Calculated properties

PET-OMAD-S+D3(BJ) (machine-learned potential) predicts that Mg3Se2S (Pm) has a unit cell volume of 289.0 Å³ and a number of formula units Z of 2.

HSE06 gives Ba2MgBiSb (Cmc2_1) a unit cell volume of 790.0 Å³ and a number of atoms in the cell of 20.

r2SCAN+rVV10 gives Pb2Hf2Ge11O30 (C2/m) a unit cell volume of 915.3 Å³ and a number of formula units Z of 2.

MS1 predicts that Na2FeC5N6H4O3 (Pnnm) has a unit cell volume of 1156 Å³, a number of atoms in the cell of 84 and a volume per atom of 13.76 Å³.

r2SCAN gives uranium trioxide (Cmcm) a unit cell volume (Z = 8) of 641.3 Å³ and a volume per atom of 20.04 Å³.

SevenNet-0+D3(BJ) (machine-learned potential) gives CsAg2Cl3 (Immm) a unit cell volume of 334.6 Å³ and a number of formula units Z of 2.

r2SCAN+rVV10 predicts that PtPdTe4 (P21/c) has a unit cell volume (12 atoms) of 290.5 Å³ and a volume per atom of 24.21 Å³.

PET-OMat-S (machine-learned potential) gives Ti4As5 (I4/m) a unit cell volume (18 atoms) of 333.7 Å³.